| Formula | Space group | Case | Theory | Remark | Result |
|---|---|---|---|---|---|
| polar orthorhombic HfO₂ | - | interstitial Ni (Niᵢ) diffusion, charge state 0 | DFT (r2SCAN) | this method missed its lab check | diffusion barrier along [0 0 1] 0.94 eV |
| Hf₂N₂S | P3̄m1, no. 164 | Si-for-N substitution | r2SCAN with HSE06 band edges | further charges may be stable | emission linewidth at 300 K for hole capture by the -1 charge state 0.40 eV |